RbLi2TlBr6 (space group #146) was studied in r²SCAN+rVV10, where its field gradient Vzz (Rb) equals 3.58 ×10²¹ V/m², its field gradient's asymmetry (Rb) equals 0.00, its quadrupole coupling size (Rb) equals 11.6 MHz, its highest NQR line (Rb) equals 5.78 MHz, its field gradient Vzz (Tl) equals 0.141 ×10²¹ V/m² and its field gradient's asymmetry (Tl) equals 0.00.
Within r²SCAN+rVV10, K3BiP2S8 (space group #19) is found to have a field gradient Vzz (Bi) of -11.4 ×10²¹ V/m², a field gradient's asymmetry (Bi) of 0.62, a quadrupole coupling size (Bi) of 117 MHz and a highest NQR line (Bi) of 18.8 MHz.